| Formula | Symmetry | Case | Method | Remark | Result |
|---|---|---|---|---|---|
| O2 S1 Se1 Zr2 | P4mm | - | r2SCAN+rVV10 | - | formation enthalpy -2.74 eV atom⁻¹ |
| InAlS3 | Cmc21 | at 300 K | r2SCAN+rVV10 | - | cubic force at classical thermal amplitudes (% of harmonic) 16; percentage contribution of four-phonon processes to the scattering of heat-carrying phonons 9; percentage contribution of tunneling to thermal conductivity 6 |
| BaSnF6 | R-3m | - | r2SCAN shifted to the HSE06 gap | - | refractive index at 589 nm (E ⊥ c) 1.50; refractive index at 589 nm for light polarized along c 1.52 |
| Al2 Li5 Zn2 | P-3m1 | - | r²SCAN | - | Zn 3d projected DOS at the Fermi level (states/eV per Zn atom) 0.007; Al 3p projected DOS at the Fermi level (states/eV per Al atom) 0.59 |
| ScBr3 | R-3 | at 600 K | r2SCAN+rVV10 | - | a-axis lattice thermal conductivity 1.2 W/m-K; lattice thermal conductivity along the b axis 1.2 W/m-K; κ_lat (c axis) 0.36 W/m-K |
| Ga2Al3P5 | R3m | - | r²SCAN | - | a 3.867 Å; c-axis lattice parameter 47.35 Å; density 3.049 g cm⁻³; average nearest-neighbor distance 2.366 Å |
| Cu2 Ga1 Pt8 | C2/m | - | r²SCAN | - | average partial charge on platinum by Bader partitioning -0.23 e; average partial charge on copper by Bader partitioning 0.43 e; average partial charge on gallium by Bader partitioning 1.01 e |
| Mg1 Sr1 Zn17 | R3m | - | r²SCAN | - | optical reflectivity R at 450 nm 78 %; optical reflectivity R at 550 nm 76 %; optical reflectivity R at 633 nm 74 %; optical reflectivity R at 650 nm 74 % |
| ScCu2In | P63/mmc | - | r²SCAN | - | reflection dip wavelength λ_dip 720 nm; R at the reflectance dip 38 % |
| Bi3 Ca3 Rh2 | Cmcm | - | r2SCAN+rVV10 | - | ε_1 at 633 nm 0.58; imaginary part of the relative permittivity at 633 nm 14 |
| Ca4 Ge1 Mn4 Sn3 | I4mm | - | GGA-PBEsol | not the ground state | bulk modulus K 49 GPa |
| 4H-SiC | P63mc | interstitial O, in the growth that favours it most | r2SCAN with HSE06 band edges | further charges may be stable | E_form (E_F at midgap) 5.38 eV |
| Ti3Fe3Ge2Si | P-62m | - | r²SCAN | - | Drude plasma energy ħΩ_p 2.15 eV; √⟨v_F²⟩ 2.19 ×10⁵ m/s; figure of merit ρ_0λ 25.2 ×10⁻¹⁶ Ω m²; smallest intraband plasma frequency 1.66 eV; maximum Drude plasma frequency 2.89 eV; product of resistivity and electron mean free path along the most favourable axis 14.9 ×10⁻¹⁶ Ω m² |
| KFeAs2O7 | P-1 | - | r2SCAN+U | - | effective electron mass m*_e (∥ [1−10]) 7.9 m₀ |
| Cu1 S7 Sn1 Tb3 | P6_3 | - | r²SCAN | - | electron band mass 0.79 m₀ |
| Ge1 Se4 Sn3 | Pm | -1.5% uniaxial deformation along [010] | HSE | - | computed direct gap E_g,dir 1.504 eV |
| Ag2 Cs1 Na1 Se2 | P-3m1 | - | r2SCAN+rVV10 | - | formation energy relative to the convex hull 22 meV/atom; E_coh per atom 3.04 eV atom⁻¹; density 5.62 g cm⁻³ |
| I1 O6 Ra1 Tl1 | P312 | temp. 300 K | r²SCAN | - | lattice thermal conductivity along the a axis within a single 100 nm grain 1.6 W/m-K; phonon thermal conductivity in the b direction inside one 100 nm grain 1.6 W/m-K; intragrain lattice thermal conductivity along c for a grain size of 100 nm 1.2 W/m-K |
| Be4 Se5 Zn1 | I-4m2 | temperature: 300, grain: 20, mass of: Zn, mass: 9.0 | Boltzmann equation in r2SCAN, with Zn's mass set to 9 | - | orientationally averaged lattice thermal conductivity κ_lat with boundary scattering in 20 nm grains and the mass of one element changed (r²SCAN-BTE, T = 300 K) 8.55 W/m-K |
| pyrolusite (MnO2) | - | temp. 600 K | r2SCAN+U | - | median mean free path Λ of thermal energy carriers 25 nm; median group velocity of heat-carrying phonons 4.8 km s⁻¹; median τ of heat-carrying phonons 4.8 ps |
| As2 Ba1 Ni1 Pt1 | I-4m2 | - | SevenNet-0 (machine-learned potential) | - | formation enthalpy -0.74 eV atom⁻¹ |
| Ag2 Al1 La5 | I4/mcm | - | r²SCAN | - | La 5d projected DOS at the Fermi level (states/eV per La atom) 1.18; La 4f projected DOS at the Fermi level (states/eV per La atom) 0.12; Ag 4d projected DOS at the Fermi level (states/eV per Ag atom) 0.071; Al 3p projected DOS at the Fermi level (states/eV per Al atom) 0.58 |
| Ag5 Ca1 Ga2 | Immm | - | r²SCAN | - | Ca 3d projected DOS at the Fermi level (states/eV per Ca atom) 0.43; Ag 4d projected DOS at the Fermi level (states/eV per Ag atom) 0.065; Ga 4s projected DOS at the Fermi level (states/eV per Ga atom) 0.057; Ga 4p projected DOS at the Fermi level (states/eV per Ga atom) 0.66 |
| amorphous Al2O3 | - | Li on Al's site, mean over sites | HSE | this method missed its lab check; a learned potential made the glass; only 1 of 6 sites gave a value | vertical CTL (0 → -1) vs. VBM 2.65 eV; unrelaxed charge transition level, energy below E_CBM, 0 → -1 in the 0 geometry 2.79 eV |